Computed values

According to SevenNet-l3i5 (machine-learned potential), Pd1 Pt2 Rh21 (Immm, orthorhombic) has a G$_{VRH}$ of 93.31 GPa, an isotropic Young's modulus in the Voigt–Reuss–Hill (VRH) scheme of 249.8 GPa, a Voigt-Reuss-Hill Poisson ratio ν$_{VRH}$ of 0.338, a polycrystalline longitudinal elastic wave velocity v$_l$ of 5.471 km/s, a v$_t$ (polycrystal) of 2.704 km/s and a Debye temperature from elastic wave velocities of 371.4 K. According to MACE-MPA-0 (machine-learned potential), Al2 Co2 Y1 (I4/mmm, tetragonal) has a G$_{VRH}$ of 46.43 GPa, an isotropic Young's modulus in the Voigt–Reuss–Hill (VRH) scheme of 122.8 GPa, a single-crystal elastic constant C11 of 169.4 GPa, a single-crystal elastic constant C12 of 74.75 GPa, a single-crystal elastic constant C13 of 93.43 GPa and a single-crystal elastic constant C33 of 175.8 GPa. According to SevenNet-0 (machine-learned potential), Cr1 Fe1 Ir6 (P4/mmm, tetragonal) (1 + 1 superlattice) has a G$_{VRH}$ of 88.59 GPa, an isotropic Young's modulus in the Voigt–Reuss–Hill (VRH) scheme of 243.5 GPa, a Voigt-Reuss-Hill Poisson ratio ν$_{VRH}$ of 0.374, a polycrystalline longitudinal elastic wave velocity v$_l$ of 4.832 km/s, a v$_t$ (polycrystal) of 2.165 km/s and a Debye temperature from elastic wave velocities of 302.8 K. According to MACE-MPA-0 (machine-learned potential), Al5 Fe4 Pt1 (P4/mmm, tetragonal) has a G$_{VRH}$ of 82.75 GPa, an isotropic Young's modulus in the Voigt–Reuss–Hill (VRH) scheme of 210.6 GPa, a single-crystal elastic constant C11 of 199.3 GPa, a single-crystal elastic constant C12 of 128.1 GPa, a single-crystal elastic constant C13 of 122.3 GPa and a single-crystal elastic constant C33 of 247.5 GPa. According to PET-MAD-S 1.6 (machine-learned potential), As1 Ba1 Ca2 P1 (P4mm, tetragonal) has a G$_{VRH}$ of 16.94 GPa, an isotropic Young's modulus in the Voigt–Reuss–Hill (VRH) scheme of 42.56 GPa, a single-crystal elastic constant C11 of 57.24 GPa, a single-crystal elastic constant C12 of 9.31 GPa, a single-crystal elastic constant C13 of 21.05 GPa and a single-crystal elastic constant C33 of 44.23 GPa. At the PET-OMat-S (machine-learned potential) level, Hf2 Pd1 Si2 (C2/m, monoclinic) shows a G$_{VRH}$ of 70.58 GPa, an isotropic Young's modulus in the Voigt–Reuss–Hill (VRH) scheme of 184.6 GPa, a Voigt-Reuss-Hill Poisson ratio ν$_{VRH}$ of 0.307, a polycrystalline longitudinal elastic wave velocity v$_l$ of 4.964 km/s, a v$_t$ (polycrystal) of 2.617 km/s and a Debye temperature from elastic wave velocities of 340.5 K. According to CHGNet 0.3.0 (machine-learned potential), O6 Os1 Rh1 Sr2 (R$\bar{3}$, rhombohedral) has a G$_{VRH}$ of 27.94 GPa, an isotropic Young's modulus in the Voigt–Reuss–Hill (VRH) scheme of 78.40 GPa, a single-crystal elastic constant C11 of 182.8 GPa, a single-crystal elastic constant C12 of 125.3 GPa, a single-crystal elastic constant C13 of 106.3 GPa and a single-crystal elastic constant C33 of 173.2 GPa. At the PET-OMAD-S (machine-learned potential) level, B1 Ga1 V4 (P4/mcc, tetragonal) shows a G$_{VRH}$ of 106.7 GPa, an isotropic Young's modulus in the Voigt–Reuss–Hill (VRH) scheme of 269.3 GPa, a single-crystal elastic constant C11 of 276.1 GPa, a single-crystal elastic constant C12 of 149.4 GPa, a single-crystal elastic constant C13 of 130.3 GPa and a single-crystal elastic constant C33 of 324.8 GPa. According to PET-OMat-S (machine-learned potential), Ir1 Mo1 Si1 (Pnma, orthorhombic) has a G$_{VRH}$ of 113.8 GPa, an isotropic Young's modulus in the Voigt–Reuss–Hill (VRH) scheme of 297.8 GPa, a Voigt-Reuss-Hill Poisson ratio ν$_{VRH}$ of 0.308, a polycrystalline longitudinal elastic wave velocity v$_l$ of 5.800 km/s, a v$_t$ (polycrystal) of 3.053 km/s and a Debye temperature from elastic wave velocities of 418.4 K. According to MACE-MPA-0 (machine-learned potential), Co1 Fe1 Mn1 Ni5 (Amm2, orthorhombic) has a G$_{VRH}$ of 98.19 GPa, an isotropic Young's modulus in the Voigt–Reuss–Hill (VRH) scheme of 251.6 GPa, a Voigt-Reuss-Hill Poisson ratio ν$_{VRH}$ of 0.281, a polycrystalline longitudinal elastic wave velocity v$_l$ of 6.161 km/s, a v$_t$ (polycrystal) of 3.398 km/s and a Debye temperature from elastic wave velocities of 502.3 K. At the PET-OMAD-S (machine-learned potential) level, SrYCuS3 (Cmcm) shows a G$_{VRH}$ of 31.73 GPa, an isotropic Young's modulus in the Voigt–Reuss–Hill (VRH) scheme of 80.63 GPa, a Voigt-Reuss-Hill Poisson ratio ν$_{VRH}$ of 0.271, a polycrystalline longitudinal elastic wave velocity v$_l$ of 4.762 km/s, a v$_t$ (polycrystal) of 2.671 km/s and a Debye temperature from elastic wave velocities of 321.1 K. According to Stillinger-Weber (force field), Cd3 Hg1 S2 Te2 (Pm, monoclinic) has a G$_{VRH}$ of 23.39 GPa, an isotropic Young's modulus in the Voigt–Reuss–Hill (VRH) scheme of 60.43 GPa, a Voigt-Reuss-Hill Poisson ratio ν$_{VRH}$ of 0.292, a polycrystalline longitudinal elastic wave velocity v$_l$ of 3.605 km/s, a v$_t$ (polycrystal) of 1.955 km/s and a Debye temperature from elastic wave velocities of 211.2 K. At the PET-OMat-S+D3(BJ) (machine-learned potential) level, La1 O8 Ta1 Ti2 (I$\bar{4}$m2, tetragonal) shows a G$_{VRH}$ of 51.48 GPa, an isotropic Young's modulus in the Voigt–Reuss–Hill (VRH) scheme of 140.9 GPa, a single-crystal elastic constant C11 of 315.0 GPa, a single-crystal elastic constant C12 of 77.64 GPa, a single-crystal elastic constant C13 of 116.9 GPa and a single-crystal elastic constant C33 of 367.7 GPa. At the MACE-MPA-0 (machine-learned potential) level, Ge1 Pt2 Sn1 (Fdd2, orthorhombic) shows a G$_{VRH}$ of 30.40 GPa, an isotropic Young's modulus in the Voigt–Reuss–Hill (VRH) scheme of 84.27 GPa, a Voigt-Reuss-Hill Poisson ratio ν$_{VRH}$ of 0.386, a polycrystalline longitudinal elastic wave velocity v$_l$ of 3.586 km/s, a v$_t$ (polycrystal) of 1.546 km/s and a Debye temperature from elastic wave velocities of 195.0 K. At the SevenNet-0 (machine-learned potential) level, Cu3 Ti3 W1 (R3m, rhombohedral) (remark: doubtful: it relaxed to a cell whose proportions differ from the given one's by over 8%) shows a G$_{VRH}$ of 24.70 GPa, an isotropic Young's modulus in the Voigt–Reuss–Hill (VRH) scheme of 69.92 GPa, a single-crystal elastic constant C11 of 175.8 GPa, a single-crystal elastic constant C12 of 111.4 GPa, a single-crystal elastic constant C13 of 114.9 GPa and a single-crystal elastic constant C33 of 214.3 GPa. At the r2SCAN meta-GGA level, Mo1 Si4 V1 (Cmme, orthorhombic) (remark: doubtful) shows a G$_{VRH}$ of 160.5 GPa, a Voigt-Reuss-Hill Poisson ratio ν$_{VRH}$ of 0.186, a polycrystalline longitudinal elastic wave velocity v$_l$ of 8.679 km/s, a v$_t$ (polycrystal) of 5.388 km/s and a Debye temperature from elastic wave velocities of 752.5 K. According to DFT (PBEsol), In2 N4 Sc1 Y1 (I$\bar{4}$m2, tetragonal) has a G$_{VRH}$ of 101.3 GPa, an isotropic Young's modulus in the Voigt–Reuss–Hill (VRH) scheme of 255.7 GPa, a single-crystal elastic constant C11 of 283.6 GPa, a single-crystal elastic constant C12 of 104.3 GPa and a single-crystal elastic constant C13 of 132.4 GPa. According to PET-OMat-S (machine-learned potential), Ga1 Pd2 Y4 Zn1 (R$\bar{3}$m, rhombohedral) has a G$_{VRH}$ of 21.85 GPa, an isotropic Young's modulus in the Voigt–Reuss–Hill (VRH) scheme of 59.56 GPa, a single-crystal elastic constant C11 of 106.2 GPa, a single-crystal elastic constant C12 of 58.33 GPa, a single-crystal elastic constant C13 of 55.07 GPa and a single-crystal elastic constant C33 of 104.2 GPa. At the PET-OMat-S (machine-learned potential) level, Nb4 Sn3 (I4/mmm, tetragonal) shows a G$_{VRH}$ of 62.59 GPa, an isotropic Young's modulus in the Voigt–Reuss–Hill (VRH) scheme of 162.2 GPa, a single-crystal elastic constant C11 of 202.7 GPa, a single-crystal elastic constant C12 of 112.3 GPa, a single-crystal elastic constant C13 of 87.05 GPa and a single-crystal elastic constant C33 of 212.7 GPa. At the PET-MAD-S 1.6 (machine-learned potential) level, Ag3 Ba4 Cu1 Mg4 (I4mm, tetragonal) shows a G$_{VRH}$ of 10.31 GPa, an isotropic Young's modulus in the Voigt–Reuss–Hill (VRH) scheme of 27.28 GPa, a highest Γ-point phonon frequency of the simulation cell of 215.7 cm-1, a Voigt-Reuss-Hill Poisson ratio ν$_{VRH}$ of 0.323, a polycrystalline longitudinal elastic wave velocity v$_l$ of 2.913 km/s and a v$_t$ (polycrystal) of 1.490 km/s. At the MACE-MPA-0 (machine-learned potential) level, ZrRh5 (Cmmm) shows a G$_{VRH}$ of 111.4 GPa, an isotropic Young's modulus in the Voigt–Reuss–Hill (VRH) scheme of 286.8 GPa, a Voigt-Reuss-Hill Poisson ratio ν$_{VRH}$ of 0.287, a polycrystalline longitudinal elastic wave velocity v$_l$ of 5.797 km/s, a v$_t$ (polycrystal) of 3.169 km/s and a Debye temperature from elastic wave velocities of 425.6 K.